First-principles data

1. Ba4As2S (space group No. 122): r²SCAN and r²SCAN+rVV10 highest linear electro-optical (Pockels) coefficient 1.89 pm/V, (n³r)_max 38.6 pm/V, maximum n³r/ε with ε along the applied field 1.79 pm/V
2. La2Sc3(11-20) slab (space group No. 166), 3.4 Å film: r²SCAN+SOC WF 2.69 eV
3. Y2Ag2Te3Se (space group Cm): r²SCAN and r²SCAN+rVV10 (remark: signs depend on the cell's orientation) linear electro-optic coefficient r13 -0.52 pm/V, linear electro-optic coefficient r42 -0.25 pm/V, linear electro-optic coefficient r62 0.17 pm/V, linear electro-optic coefficient r21 -0.07 pm/V
4. TaW5 (space group No. 65), at 3 GPa: r2SCAN (remark: without LO-TO splitting) maximum zone-center phonon frequency (no LO-TO splitting) 225 cm⁻¹
5. Mg2SiGe2 (space group No. 8): PET-OMat-S (machine-learned potential) (remark: doubtful: it relaxed to a cell whose proportions differ from the given one's by over 8%) bulk modulus B 50 GPa
6. Pm-3m CsCl(110) on F-43m BeS(100), fit 2: r²SCAN+rVV10 interfacial work of separation 0.642 J/m^2, shortest nearest-neighbor distance across the interface 1.99 angstrom, interface dipole potential -1.14 eV
7. RhPdZn4 (space group No. 12): r2SCAN density of states at the Fermi energy 0.29 per eV per atom
8. cubic double perovskite Ba2GdRuO6: r2SCAN magnitude of the Gd quadrupole coupling constant 5.74 MHz, highest NQR transition frequency for Gd 2.87 MHz, EFG Vzz (Ru) 0.055 ×10²¹ V/m², electric field gradient asymmetry η at the ruthenium nucleus 0.00, magnitude of the Ru quadrupole coupling constant 0.611 MHz, highest NQR transition frequency for Ru 0.183 MHz